Simulation summary

LiSi2N3 (space group Cmc21); DD-r2SCANH; excess of the smallest direct bandgap over the fundamental bandgap at the DD-r2SCANH level 0.51 eV
Mg3CdSe4 (space group P-43m); DD-r2SCANH with spin-orbit coupling; excess of the smallest direct bandgap over the fundamental bandgap at the DD-r2SCANH level 0.00 eV
K2NaInSb2 (space group Ibam); DD-r2SCANH with spin-orbit coupling; excess of the smallest direct bandgap over the fundamental bandgap at the DD-r2SCANH level 0.03 eV